| compound | space group | functional | unit cell volume [Å³] | number of formula units Z |
|---|---|---|---|---|
| ZnCd4Se5 | I-4 | HSE | 554.1 | 2 |